According to DFT (r2SCAN), CuScSnS₄ (copper scandium tin sulfide) [Imma, #74] (at 300 K) has a phononic part of the thermal conductivity of 4.6 W/(m K), an isotopically pure κph of 4.7 W/(m K), a lattice thermal conductivity of a polycrystal with 100 nm grains of 2.4 W/(m K), a phonon thermal diffusivity Dph of 2.5 mm²/s, a constant-volume volumetric heat capacity ρc_v of 1.85 MJ/(m³ K) and an anharmonic phonon linewidth as a percentage of phonon frequency (weighted by heat capacity) of 2.9.

According to r²SCAN+U, Sr₂FeTaO₆ (strontium iron tantalum oxide) [P2₁/c, #14] (at 300 K) has a κ_lat (a axis) of 3.4 W/(m K), a κL,b of 3.6 W/(m K) and a κL along c of 3.1 W/(m K).

According to DFT (r2SCAN), Ir3Sn7 [Im-3m] (at 300 K) (remark: metallic, and in good metals electrons carry most of the heat; the lattice part leaves out scattering by electrons, so may be too high) has a phononic part of the thermal conductivity of 4.0 W/(m K), an isotopically pure κph of 4.1 W/(m K), a lattice thermal conductivity of a polycrystal with 100 nm grains of 2.7 W/(m K), a phonon thermal diffusivity Dph of 2.1 mm²/s, a constant-volume volumetric heat capacity ρc_v of 1.91 MJ/(m³ K) and an anharmonic phonon linewidth as a percentage of phonon frequency (weighted by heat capacity) of 1.2.

At the r²SCAN+rVV10 level, β-CsBiS₂ (at 300 K) shows a phononic part of the thermal conductivity of 0.44 W/(m K), an isotopically pure κph of 0.44 W/(m K), a lattice thermal conductivity of a polycrystal with 100 nm grains of 0.40 W/(m K), a phonon thermal diffusivity Dph of 0.37 mm²/s, a constant-volume volumetric heat capacity ρc_v of 1.19 MJ/(m³ K) and an anharmonic phonon linewidth as a percentage of phonon frequency (weighted by heat capacity) of 6.2.